DFT results

Fe$_5$Co$_3$ (No. 139) | DFT-r2SCAN | ε$_2$^inter(3 eV): 17 | ε$_2$^inter(5 eV): 5.2
Heusler LiRh$_2$Si | DFT-r2SCAN | ε$_2$^inter(3 eV): 10 | ε$_2$^inter(5 eV): 7.3